Simulation summary

Calculations on CB4Cl6O [R3m] with MS-B86bl yield an electron effective mass m* of 3.03 m₀.